Within DFT (PBE), tetragonal TiHfO₄ [P4̄m2] is found to have a volume of the unit cell of 64.16 Å³ and a number of atoms in the cell of 6.